At the hybrid DFT (HSE06) level, TaS3 [P21/m] shows a calculated Eg (1L) of 0.77 eV. According to r²SCAN+rVV10, C10H8Cl2N2OPb [No. 5] has a calculated Eg (1L) of 1.85 eV, a calculated minimum direct band gap of the monolayer of 1.91 eV and a calculated monolayer bandgap with SOC of 1.83 eV.